Calculated properties

According to MACE-MPA-0+D3(BJ) (machine-learned potential), alpha-NaFeO2-type potassium bismuth sulfide has a unit cell volume (hexagonal axes) of 319.6 Å³ and a number of atoms in the cell of 12.
According to optB88-vdW, monoclinic ordered Ge0.5Si2.5N4 in Pm has a unit cell volume of 153.0 Å³ and a number of atoms in the cell of 14.
According to GGA-PBE, cubic RbYbH3 in Pm-3m has a unit cell volume of 91.95 Å³ and a number of atoms in the cell of 5.
At the PET-MAD-S 1.6 (machine-learned potential) level, trigonal CuZnS2 in P3m1 shows a volume of the unit cell of 73.86 Å³, a number of formula units Z of 1 and a volume per atom of 18.46 Å³.
According to r²SCAN, orthorhombic VMo3Ru12 in Imm2 has a unit cell volume (32 atoms) of 443.0 Å³.
According to MACE-MPA-0 (machine-learned potential), cubic silver phosphate in P-43m has a cell volume of 120.0 Å³ and a number of atoms in the cell of 8.
At the r²SCAN level, half-Heusler LiMgSb shows a volume of the unit cell of 291.8 Å³, a number of formula units Z of 4 and a volume per atom of 24.32 Å³.
At the r²SCAN level, tetragonal Pd20Zn3Cd in I4/mmm shows a volume of the conventional unit cell of 716.3 Å³ and a number of formula units Z of 2.
At the r²SCAN level, SmBiB2O6 in P-1 shows a unit cell volume (30 atoms) of 353.4 Å³.
According to r²SCAN+rVV10, monoclinic LiHgInBr4 in C2/m has a unit cell volume (28 atoms) of 925.4 Å³.
According to HSE06+D3, cubic Tl2GeBr6 in Fm-3m has a volume of the unit cell of 1069 Å³ and a number of formula units Z of 4.
According to non-SCC DFTB (tight binding), orthorhombic tridymite (silica) in C222_1 has a cell volume V (Z = 8) of 333.7 Å³.
At the r²SCAN level, tetragonal CsOs2B2 in I4/mmm shows a cell volume of 209.5 Å³ and a number of atoms in the cell of 10.
At the PW91 level, tetragonal Ba2YTi3O8 in P4/mmm shows a volume of the conventional unit cell of 183.5 Å³, a number of atoms in the cell of 14 and a volume per atom of 13.11 Å³.
At the BEEF-vdW level, Heusler TiPd2Sn in Fm-3m shows a unit-cell volume of 274.6 Å³ and a number of atoms in the cell of 16.
At the mBEEF level, hexagonal Pd2AsTe in P-6m2 shows a unit cell volume of 75.88 Å³ and a number of formula units Z of 1.